First-principles data

According to r2SCAN, TaW2CN2 in Cm has a mean distance d_avg of the 6 nearest atoms from the Ta site of 2.206 Å.